Formula	Symmetry	Theory	Result
HgZn4S2Te3	R3m, #160	PET-OMAD-S (machine-learned potential)	cell volume V (hexagonal axes) 764.5 Å³; number of formula units Z 3
PdPtCuAl	Fmmm, #69	DFT (PBEsol)	cell volume V (32 atoms) 431.9 Å³